AuAg2In (space group Pmmm)
functional: HSE
theoretical band gap: 0.00 eV

CrRuP (space group Pnma)
functional: HSE
theoretical band gap: 0.31 eV